Calculated properties

trigonal CsRbPdSi2 (P3m1) by HSE06 -> electron band mass 0.38 m₀
orthorhombic Sr2Fe(CN)2 (Ibam) by r²SCAN -> electron band mass 2.10 m₀
ilmenite-type lithium niobate (R-3) by vdW-DF-cx (remark: doubtful) -> electron band mass 2.13 m₀
orthorhombic Rb2PtO2 (Immm) by EV93 -> electron band mass 1.78 m₀
tetragonal Tl2TeO4 (I4/mmm) by HSE06 -> electron band mass 0.72 m₀
triclinic C15H13BrN2 (P-1) by r2SCAN+rVV10 -> electron band mass 2.60 m₀
monoclinic Sr2RhZrO6 (C2/m) by HSE06 -> electron band mass 0.57 m₀
rhombohedral Ag3PS3 (R3c) by r²SCAN -> electron band mass 0.52 m₀
monoclinic CsTi2Cl7 (P2_1/m) by r2SCAN+U+rVV10 -> electron band mass 20.00 m₀
tetragonal Hf2RuPdP2 (P-4m2) by r²SCAN -> electron band mass 0.53 m₀
monoclinic AgHg2AlSe3S (Cm) by HSE06 -> electron band mass 0.10 m₀
TlZnBr3 (P1) by r2SCAN+rVV10 -> electron band mass 0.63 m₀
PbGa2UCl8 (P2/m) by r2SCAN+rVV10 -> electron band mass 21.00 m₀
Mg2GaSbO6 (R3) by r²SCAN -> electron band mass 0.37 m₀
Fe2V2O7 (C2/m) by r2SCAN+U -> electron band mass 4.40 m₀
rhombohedral GdFClI (R3m) by HSE06+D3(BJ) -> electron band mass 0.76 m₀
cubic Na6ZnBr6Cl2 (Fm-3m) by r2SCAN+rVV10 -> electron band mass 0.46 m₀
NaCaPbNbO6 (F-43m), on the lattice of NaSrPbNbO6 by HSE06 -> electron band mass 0.30 m₀
GaAlN2 (Pca21) by PBEsol -> electron band mass 0.25 m₀
Rb2Na2AuBr2Cl (P2/m) by PBEsol -> electron band mass 0.45 m₀
NaLi2Sb (Amm2) by WC -> electron band mass 0.15 m₀
wolframite-type iron vanadate by r2SCAN+U -> electron band mass 4.00 m₀
Tl3TeO3F3 (R3) by mBJ -> electron band mass 0.77 m₀
triclinic C7H5NO4 (P-1) by r2SCAN+rVV10 -> electron band mass 3.60 m₀